First-principles data

Q: What does r2SCAN meta-GGA give for Ba2SiS4 (space group #62)?
A: The self-trapped hole level depth is 1.36 eV and the EST (hole) is 0.45 eV.